r²SCAN with HSE06 band edges run on Be₂GeSiAs₄ in I4̄, antimony incorporated on the germanium sublattice, Δμ at the growth limit of lowest defect ΔHf finished: defect formation energy with EF halfway between the VBM and CBM = 0.87 eV
r²SCAN with HSE06 band edges run on Mg₂SnGeN₄ in Pmn2₁, lithium incorporated on the magnesium sublattice, atomic chemical potentials pinned by the products of host decomposition (remark: further charges may be stable) finished: defect formation energy with EF halfway between the VBM and CBM = 1.85 eV
r²SCAN+rVV10 with HSE06 band edges run on BaAgScSe₃ in P2₁/m, nitrogen incorporated on the selenium sublattice, at (0.54, 0.25, 0.36), Wyckoff 2e, for the growth condition that minimizes the defect's E_f finished: defect formation energy with EF halfway between the VBM and CBM = 2.25 eV
r²SCAN with HSE06 band edges run on γ-Ge₃N₄ in Fd3̄m, arsenic incorporated on the germanium sublattice, 16d (0.5, 0.5, 0.5), μi fixed by the compound's decomposition products finished: defect formation energy with EF halfway between the VBM and CBM = 1.35 eV
r²SCAN with HSE06 band edges run on NaPO₃NH₃ in P6₃, fluorine incorporated on the oxygen sublattice, atomic chemical potentials pinned by the products of host decomposition finished: defect formation energy with EF halfway between the VBM and CBM = 0.99 eV
r²SCAN+rVV10 with HSE06 band edges run on Ag₂SnSe₃ in Imm2, tin on the selenium site, 2b position, fractional coordinates 0, 0.5, 0.27, optimal growth conditions for forming the defect finished: defect formation energy with EF halfway between the VBM and CBM = 1.84 eV
r²SCAN+rVV10 with HSE06 band edges run on Si₂Se₃S in Cm, selenium monovacancy, 2a site, fractional coordinates 0.12, 0, 0.35, growth limit where the defect forms most readily finished: defect formation energy with EF halfway between the VBM and CBM = 1.49 eV
r²SCAN with HSE06 band edges run on Ca11Al14O32 in C2, Cl on O's site, site 4c at 0.22 0.3 0.63, in the growth that favours it most (remark: further charges may be stable) finished: defect formation energy with EF halfway between the VBM and CBM = 0.08 eV
r²SCAN+rVV10 with HSE06 band edges run on sphalerite-type CdTe, tellurium monovacancy, Δμ at the growth limit of lowest defect ΔHf (remark: further charges may be stable) finished: defect formation energy with EF halfway between the VBM and CBM = 1.80 eV
r²SCAN+rVV10 with HSE06 band edges run on Mg₂TeSe in I4̄2d, tellurium on the selenium site, Δμ at the growth limit of lowest defect ΔHf finished: defect formation energy with EF halfway between the VBM and CBM = -0.01 eV
r²SCAN+rVV10 with HSE06 band edges run on Te₂SeO₇ in Pmn2₁, carbon incorporated on the oxygen sublattice, lattice site 2a (0 0.66 0.56), host decomposition products as atomic reservoirs finished: defect formation energy with EF halfway between the VBM and CBM = 4.91 eV
r²SCAN with HSE06 band edges run on diopside (CaMgSi₂O₆), fluorine incorporated on the oxygen sublattice, Wyckoff position 8f (0.14, 0.25, 0.68), at the chemical potential limit most favorable to the defect finished: defect formation energy with EF halfway between the VBM and CBM = 0.33 eV
r²SCAN+rVV10 with HSE06 band edges run on ZnC₆H₂O₄N₂·2H₂O in P1̄, zinc monovacancy, atomic chemical potentials pinned by the products of host decomposition (remark: further charges may be stable) finished: defect formation energy with EF halfway between the VBM and CBM = 4.89 eV
r²SCAN with HSE06 band edges run on Sc2Se3 in Fddd, interstitial Li, in the growth that favours it most finished: defect formation energy with EF halfway between the VBM and CBM = -0.72 eV
r²SCAN with HSE06 band edges run on Cu₂InGaS₄ in I4̄, sulfur monovacancy, Δμ at the growth limit of lowest defect ΔHf finished: defect formation energy with EF halfway between the VBM and CBM = 1.35 eV
r²SCAN+rVV10 with HSE06 band edges run on SrCa2Se3 in P-3m1, Pr on Ca's site, in the growth that favours it most finished: defect formation energy with EF halfway between the VBM and CBM = -0.73 eV